First-principles data

r2SCAN+rVV10 with HSE06 band edges predicts that Er2O2Se(01-11)/TlF(100) (remark: 4f levels left out) has a valence band offset (Er2O2Se relative to TlF) of 1.40 eV and a conduction band offset (Er2O2Se relative to TlF) of 0.88 eV.
SCAN gives rutile CrO2 [P4_2/mnm, No. 136] a site-resolved spin magnetic moment of Cr of 1.81 μB.
SevenNet-0+D3(BJ) (machine-learned potential) gives As1 C1 F5 N2 O1 S2 [P2_1/c, No. 14] an E_form of -1.11 eV per atom.
hybrid DFT (HSE06) predicts that Be1 Mg1 Mn2 Te4 [Cm, No. 8] has a magnetization M of 0.00 μB/atom.
r2SCAN+U gives 1T-Li2NiO2 a shear elastic modulus of 83.5 GPa, an E of 206 GPa, a Poisson's ratio σ of 0.23, a density of 4.18 g/cm3, a hydrostatic bulk modulus of 127 GPa and a universal elastic anisotropy index of 0.24.
DFT (r2SCAN) predicts that sillimanite (Al2SiO5) has an energy offset between the first and second valence bands of 0.00 eV.
DFT (r2SCAN) predicts that Ti3As [I-4] has a C11 of 242 GPa, a C12 of 105 GPa, a C13 of 75.8 GPa, a C33 of 265 GPa, a C44 of 77.9 GPa and a C66 of 78.3 GPa.
PET-OMat-S (machine-learned potential) gives the (010) surface plane of güggenite (MgCu2O3) (4.7 Å film) an E_surf of 1.36 J m⁻².
r2SCAN with spin–orbit coupling predicts that Ba1 Bi2 Mn2 [I4/mmm, No. 139] has an anisotropy constant K of 2.15 MJ/m³ and a magnetocrystalline anisotropy energy of 0.98 meV per magnetic atom.
DFT (r2SCAN) predicts that Ag2Sc2GeO6 [C2/m] has an average volume per atom of 14.0 A^3/atom.
r2SCAN+rVV10 predicts that TiAlN2(001) [rock salt (100)] grown on AgScO2(01-12) has a d_min (film–substrate) of 1.81 angstrom and an interface dipole barrier of -1.69 eV.
DFT (r2SCAN) gives La6 Mo1 O12(0001) surface [R-3, No. 148] (3 O termination above 3 O and 3 La) an E_surf of 0.68 J m⁻².
DFT (r2SCAN) predicts that Ba6Sr2Pd [Fm-3m] has an average volume per atom of 58.8 A^3/atom.
DFT-PBEsol predicts that Mo2GaC MAX phase [P6_3/mmc, No. 194] has a softest optical mode frequency at q = 0 (negative if unstable) of 80.66 cm-1.
hybrid DFT (HSE06) predicts that Bi on Y's site in amorphous Y2O3 (mean over sites) (remark: this method missed its lab check; a learned potential made the glass) has a vertical charge transition level above the VBM, charge +2 to +1 of 3.24 eV, a vertical defect level below Ec, charge state +2 to +1 of 1.95 eV, a vertical charge transition level above the VBM, charge +1 to +2 of 0.19 eV, a vertical defect level below Ec, charge state +1 to +2 of 5.01 eV, a vertical charge transition level above the VBM, charge +1 to 0 of 2.46 eV and a vertical defect level below Ec, charge state +1 to 0 of 2.73 eV.
DFT (r2SCAN) gives ScGaS3 [Pnma] an electronic contribution to the dielectric constant of 5.45, an ε_ion of 4.68, an index of refraction (n) of 2.33, a birefringence Δn of 0.217, a reflectance in the transparent region below the gap of 0.160 and an electronic dipole polarizability of 16.5 Å³ per formula unit.
DFT (r2SCAN) gives Ba3 In2 Mo1 O9 [Immm, No. 71] a mean vibrational wavenumber of the Ba sublattice of 97 cm-1, a mean vibrational wavenumber of the In sublattice of 184 cm-1, a mean vibrational wavenumber of the Mo sublattice of 270 cm-1 and a mean vibrational wavenumber of the O sublattice of 369 cm-1.
SCAN+rVV10 predicts that the neutral point defect Sb_Se (site 1 of 4) in Sb1 Se2 Tl1 [P1, No. 1] (32-atom cell, from the pure elements) (remark: doubtful: it includes the strain energy of another functional's geometry) has an E_f of 1.46 eV.
DFT (r2SCAN) gives Ni15 Pd1 Ti4 [P4/mmm, No. 123] a Ti-3d N(EF) per eV per Ti atom of 0.22, a Ni-3d N(EF) per eV per Ni atom of 0.54 and a Pd-4d N(EF) per eV per Pd atom of 0.81.
r2SCAN+U gives O8 P2 V3 [P2_1/c, No. 14] a C44 of 45.2 GPa, a C55 of 32.1 GPa, a C66 of 36.6 GPa, a C15 of -17.7 GPa, a C25 of 6.6 GPa and a C35 of -1.7 GPa.
DFT (r2SCAN) gives Bi1 Ga1 O6 Se1 [P-31c, No. 163] (at 300 K) a κL ∥ a (within one 100 nm grain) of 4.1 W/(m·K), a b-axis lattice thermal conductivity of a single 100 nm grain of 4.1 W/(m·K) and a single-grain lattice thermal conductivity κl (c axis, 100 nm grain) of 3.1 W/(m·K).
DFT (r2SCAN) predicts that F6 Gd1 K3 [P2_1/c, No. 14] has a shear elastic modulus of 13.4 GPa, an E of 35.3 GPa, a Poisson's ratio σ of 0.32, a density of 3.42 g/cm3, a hydrostatic bulk modulus of 32.5 GPa and a universal elastic anisotropy index of 0.49.
DFT (r2SCAN) predicts that B3 C12 N3 P1 Sr2 [P321, No. 150] has a magnetization M of 0.00 μB/atom.
r2SCAN+rVV10 predicts that Co4 Fe1 Mn3 [P4/mmm, No. 123] has a maximum magnetic moment on an individual atom of 3.11 μB, a magnetisation μ0M of 2.19 T, a spin polarization ratio at the Fermi energy (absolute value) of 82 % and an energy of the lowest non-ferromagnetic order relative to the ferromagnetic state of 91 meV per magnetic atom.